{"formula": "tetragonal Al2CuNi", "sg": "No. 123", "xc": "optB88-vdW", "cell volume V [Å³]": 50.48, "number of formula units Z": 1}
{"formula": "rhombohedral Rb3Sb7", "sg": "No. 160", "xc": "r²SCAN+rVV10", "cell volume V (hexagonal axes, Z = 3) [Å³]": 1228, "volume per atom [Å³]": 40.93}
{"formula": "monoclinic PdF2 (palladium(II) fluoride)", "sg": "No. 14", "xc": "r²SCAN+rVV10", "cell volume V [Å³]": 80.46, "number of formula units Z": 2}
{"formula": "tetragonal CuHfGe2", "sg": "No. 129", "xc": "r2SCAN", "cell volume V (8 atoms) [Å³]": 128.9}
{"formula": "trigonal GaInNiS4", "sg": "No. 156", "xc": "r2SCAN", "cell volume V (7 atoms) [Å³]": 150.3}
{"formula": "α-Sn", "sg": "Fd-3m", "xc": "PET-OMAD-S (machine-learned potential)", "cell volume V [Å³]": 278.4, "number of atoms in the cell": 8}
{"formula": "tetragonal Hg2SiTe4", "sg": "No. 121", "xc": "MACE-MPA-0 (machine-learned potential)", "cell volume V [Å³]": 505.0, "number of atoms in the cell": 14}
{"formula": "orthorhombic Bi2NbTa", "sg": "No. 25", "xc": "N12", "cell volume V [Å³]": 177.8, "number of formula units Z": 2}
{"formula": "orthorhombic Cu2LaBaO4", "sg": "No. 51", "xc": "PBE0", "cell volume V (Z = 2) [Å³]": 249.4}
{"formula": "Rb3AuSe2", "sg": "R-3c", "xc": "r²SCAN+rVV10", "cell volume V (hexagonal axes) [Å³]": 1373, "number of atoms in the cell": 36}
{"formula": "Rb2PdC4", "sg": "P-3m1", "xc": "r²SCAN+rVV10", "cell volume V [Å³]": 188.4, "number of atoms in the cell": 7}
{"formula": "trigonal SnGa2Au2", "sg": "No. 164", "xc": "PET-OMat-S (machine-learned potential)", "cell volume V [Å³]": 109.8, "number of formula units Z": 1, "volume per atom [Å³]": 21.96}
{"formula": "Y4PdAu2Zn", "sg": "R-3m", "xc": "MACE-MPA-0 (machine-learned potential)", "cell volume V (hexagonal axes, 24 atoms) [Å³]": 552.7}
{"formula": "orthorhombic In5As2Sb3", "sg": "No. 44", "xc": "MACE-MPA-0 (machine-learned potential)", "cell volume V (20 atoms) [Å³]": 670.1, "volume per atom [Å³]": 33.51}
{"formula": "zinc-blende CdS", "sg": "F-43m", "xc": "r2SCAN", "cell volume V (8 atoms) [Å³]": 203.1}
{"formula": "tetragonal LaBN2", "sg": "No. 140", "xc": "HSE06", "cell volume V (Z = 4) [Å³]": 213.6}
{"formula": "tetragonal Al2PtRh", "sg": "No. 123", "xc": "HSE03", "cell volume V [Å³]": 54.95, "number of atoms in the cell": 4, "volume per atom [Å³]": 13.74}
{"formula": "GeScGaTe4", "sg": "I-4", "xc": "MS1", "cell volume V (Z = 2) [Å³]": 503.2}
{"formula": "Cu3Mg(OH)6Cl2", "sg": "R-3m", "xc": "r²SCAN+rVV10", "cell volume V (hexagonal axes) [Å³]": 556.2, "number of formula units Z": 3, "volume per atom [Å³]": 10.30}
{"formula": "rhombohedral NiCoSi4", "sg": "No. 166", "xc": "GFN1-xTB (tight binding)", "cell volume V (hexagonal axes, Z = 3) [Å³]": 255.3}
{"formula": "cubic Al2CoRu", "sg": "No. 225", "xc": "PBE", "cell volume V [Å³]": 203.2, "number of atoms in the cell": 16}
{"formula": "monoclinic Sn2Sc2O5", "sg": "No. 15", "xc": "r²SCAN+rVV10", "cell volume V (Z = 4) [Å³]": 553.0}
{"formula": "orthorhombic Al2CTe", "sg": "No. 33", "xc": "r2SCAN", "cell volume V [Å³]": 299.0, "number of formula units Z": 4}
{"formula": "Zr2Si3C5", "sg": "P3m1", "xc": "r2SCAN", "cell volume V (10 atoms) [Å³]": 127.3}
{"formula": "rhombohedral NbZrHf2N4", "sg": "No. 166", "xc": "r²SCAN+D3(BJ)", "cell volume V (hexagonal axes, Z = 3) [Å³]": 273.6}
{"formula": "orthorhombic VZr11O24", "sg": "No. 25", "xc": "CHGNet 0.3.0 (machine-learned potential)", "cell volume V [Å³]": 419.3, "number of atoms in the cell": 36}
{"formula": "orthorhombic BeTh2Si3", "sg": "No. 69", "xc": "r2SCAN", "cell volume V (Z = 8) [Å³]": 943.7, "volume per atom [Å³]": 19.66}
{"formula": "TiZr2Zn3", "sg": "P4/mmm", "xc": "HSE06", "cell volume V [Å³]": 104.6, "number of formula units Z": 1, "volume per atom [Å³]": 17.43}
{"formula": "triclinic Ti6Y4Rb3CsO20", "sg": "No. 1", "xc": "r2SCAN", "cell volume V [Å³]": 459.7, "number of formula units Z": 1}
{"formula": "ZrTiSe4", "sg": "P2/m", "xc": "LDA", "cell volume V (6 atoms) [Å³]": 129.7, "volume per atom [Å³]": 21.61}
{"formula": "tetragonal ZrS2 (zirconium disulfide)", "sg": "No. 137", "xc": "vdW-DF-cx", "cell volume V [Å³]": 122.3, "number of formula units Z": 2}
{"formula": "tetragonal RhMnHf2", "sg": "No. 123", "xc": "r²SCAN-L", "cell volume V [Å³]": 65.55, "number of atoms in the cell": 4}